Formula  Space group  Theory  Result
PtPd₄Y  #12  r2SCAN  number of electrons in occupied 4d states per Y atom 1.9; centroid of the occupied Y 4d PDOS (EF = 0) -3.13 eV; number of electrons in occupied 4d states per Pd atom 9.3; centroid of the occupied Pd 4d PDOS (EF = 0) -2.57 eV; number of electrons in occupied 5d states per Pt atom 9.0; centroid of the occupied Pt 5d PDOS (EF = 0) -2.85 eV
URbOCl₄  #12  r2SCAN+rVV10  number of electrons in occupied 4p states per Rb atom 6.0; Rb 4p-band center vs. VBM (occupied states) -9.59 eV; number of electrons in occupied 6d states per U atom 1.7; U 6d-band center vs. VBM (occupied states) -3.63 eV; number of electrons in occupied 5f states per U atom 2.6; U 5f-band center vs. VBM (occupied states) -1.59 eV
TaRb₂Cl₄F₂  #12  r2SCAN+rVV10  number of electrons in occupied 4p states per Rb atom 6.0; Rb 4p-band center vs. VBM (occupied states) -11.35 eV; number of electrons in occupied 5d states per Ta atom 2.8; Ta 5d-band center vs. VBM (occupied states) -4.73 eV; number of electrons in occupied 3p states per Cl atom 5.5; Cl 3p-band center vs. VBM (occupied states) -4.27 eV
RbNbAs₂O₈  #12  r2SCAN  number of electrons in occupied 4p states per Rb atom 6.0; Rb 4p-band center vs. VBM (occupied states) -7.70 eV; number of electrons in occupied 4d states per Nb atom 2.5; Nb 4d-band center vs. VBM (occupied states) -4.15 eV; number of electrons in occupied 4s states per As atom 0.5; As 4s-band center vs. VBM (occupied states) -8.41 eV
MoYBa₂O₆  #139  r2SCAN+U  number of electrons in occupied 2p states per O atom 5.0; O 2p-band center vs. VBM (occupied states) -3.46 eV
PbAg₂SeS  #108  r2SCAN+rVV10  number of electrons in occupied 4d states per Ag atom 9.8; Ag 4d-band center vs. VBM (occupied states) -3.89 eV; number of electrons in occupied 6s states per Pb atom 1.9; Pb 6s-band center vs. VBM (occupied states) -7.43 eV; number of electrons in occupied 6p states per Pb atom 1.7; number of electrons in occupied 4p states per Se atom 4.7
Au₅AgLa₆  #71  r2SCAN  number of electrons in occupied 5d states per Au atom 9.5; centroid of the occupied Au 5d PDOS (EF = 0) -4.86 eV
SnZnAu₄Mg₂  #166  r2SCAN  number of electrons in occupied 5p states per Sn atom 3.4; centroid of the occupied Sn 5p PDOS (EF = 0) -3.80 eV